Calculated properties

- strontium iron molybdate (Sr₂FeMoO₆) (P2₁/c): r²SCAN+U number of electrons in occupied 3d states per Fe atom 5.7, occupied Fe 3d band centre relative to the VBM -6.76 eV, number of electrons in occupied 4d states per Mo atom 3.5, occupied Mo 4d band centre relative to the VBM -5.29 eV, number of electrons in occupied 2p states per O atom 5.1, occupied O 2p band centre relative to the VBM -3.91 eV
- N₂PtY₂ (I4/mmm), O-on-N substitution, substituted fraction x = 1/10: rMS-RPBEl (remark: doubtful: it includes the strain energy of another functional's geometry) substitution energy E_sub -2.84 eV
- ordered Hf₀.₅Zr₀.₅O₂ (Pc), Zr vacancy defect neighboring a Ta-on-Hf substitution, ordered alloy: hybrid DFT (HSE06) (remark: Ta_Hf–v_Zr(+1) can rearrange into a lower defect; the host may rearrange around Ta_Hf–v_Zr(+1); Ta_Hf–v_Zr can rearrange into a lower defect; v_Zr(0) can rearrange into a lower defect; the host may rearrange around v_Zr(0); v_Zr can rearrange into a lower defect) pair binding energy (> 0 is attractive) for Fermi level at the host's own trapped hole's level 0.30 eV
- AuLi2Zn (F-43m): WC enthalpy of formation -0.43 eV atom⁻¹
- Cr₂Si₂Tb (I4/mmm): DFT (r2SCAN) wavelength of the dip in R(λ) 460 nm, dip reflectance 41 %
- La₂LiNbO₆ (R3): MACE-MPA-0 (machine-learned potential) enthalpy of formation -3.15 eV atom⁻¹
- Ge₂HfRh₃ (P6₃/mmc): DFT (r2SCAN) number of electrons in occupied 4p states per Ge atom 2.8, normalized first moment of the occupied Ge 4p projected density of states about EF -4.44 eV
- RbK2InCl4 (P2/m): r²SCAN+rVV10 c-axis hole mass mh,c 4.0 m_0, hole effective mass along the b axis 6.9 m_0, effective mass of holes normal to the (100) plane 14 m_0
- iron(III) phosphite (Fe₂(HPO₃)₃) (P6₃/m), absolute temperature 600 K: r²SCAN+U median group velocity of heat-carrying phonons 2.7 km s⁻¹
- MgSiZn (P6₃/mmc): DFT-PBEsol elastic stiffness coefficient c33 56.54 GPa, elastic stiffness coefficient c44 17.50 GPa, Poisson's ratio νH in the Hill approximation 0.315, isotropic aggregate VP 5.137 km s⁻¹, transverse wave speed cT in a polycrystalline solid 2.668 km s⁻¹, Debye temperature from elastic constants 342.3 K
- In4AlSb5 (R3m): PET-OMat-S (machine-learned potential) wavenumber of the lowest-lying optical phonon at the Brillouin zone centre (negative if imaginary) 22.73 cm-1
- Al₂As₃In (Cc): DFT (r2SCAN) refractive index n for polarisation along θ = 39° from z, φ = 180° from x 3.021, refractive index for light polarized along the b axis 3.035, refractive index n for polarisation along θ = 51° from z, φ = 0° from x 3.046